Simulation summary

According to r2SCAN+U, Aurivillius-phase BaBi4Ti4O15 [Cmc21] has a total magnetic moment per formula unit of 0.00 μB.
At the HSE06 level, BaSrFeSbO6 [F-43m] (remark: another spin order may be lower) shows a total magnetic moment per formula unit of 5.0 μB.
At the r2SCAN+rVV10 level, YInGe2Te6 [R3] shows a total magnetic moment per formula unit of 0.00 μB.
According to r2SCAN, NiPd4Cu4 [I4/mmm] has a total magnetic moment per formula unit of 0.00 μB.